{"compound": "monoclinic ordered NbSe1.5S1.5", "space_group": "Pm", "method": "rev-vdW-DF2", "unit cell volume [Å³]": 158.2, "number of atoms in the cell": 8}
{"compound": "tetragonal AlCuSe4Si", "space_group": "I-4", "method": "HSE12", "unit cell volume (Z = 2) [Å³]": 320.2}